DFT results

1. Pt2Cu7 in Fmmm, #69: DFT-r2SCAN magnetic moment 0.00 μB/formula unit
2. Sc2PtSi in Amm2: DFT-r2SCAN magnetic moment 0.00 μB/formula unit
3. Mn3Cu in Pmmn, #59: mBEEF (remark: doubtful; another spin order may be lower) magnetic moment 3.12 μB/formula unit
4. Ba5Fe2RuO10 in I4/mmm: PBE+U (remark: another spin order may be lower) magnetic moment 1.12 μB/formula unit
5. Mn5Mo in C2/m: DFT (LDA) (remark: doubtful; another spin order may be lower) magnetic moment 7.01 μB/formula unit
6. MnVO3 in P1, #1: DFT-r2SCAN magnetic moment 0.00 μB/formula unit
7. Sr3MgCo2O6 in C2, #5: DFT-r2SCAN (remark: not the ground state) magnetic moment 6.0 μB/formula unit
8. Na4Tl4Al6Si6O24BrF in R3, #146: DFT-r2SCAN magnetic moment 0.00 μB/formula unit
9. Cs2Eu2AsSb in P4mm, #99: SCAN+rVV10 (remark: another spin order may be lower) magnetic moment 14.00 μB/formula unit
10. Ba2TiRuO6 in Pmm2, #25: DFT-PBEsol magnetic moment 0.29 μB/formula unit
11. K4Pt2C4H in Cm, #8: r2SCAN+rVV10 (remark: the magnetic order is undecided) magnetic moment 0.71 μB/formula unit
12. RuCo2Ni2 in R-3m, #166: HISS (remark: another spin order may be lower) magnetic moment 7.26 μB/formula unit
13. Ti2ZnN in Cmcm, #63: DFT-r2SCAN magnetic moment 0.00 μB/formula unit
14. Cs2VF4 in I4/mmm, #139: DFT-HSE06 (remark: not the ground state) magnetic moment 3.00 μB/formula unit
15. VCo in P4/nmm, #129: DFT (LDA) (remark: another spin order may be lower) magnetic moment 0.73 μB/formula unit
16. BaZnSi in P4/nmm, #129: DFT-PBE magnetic moment 0.00 μB/formula unit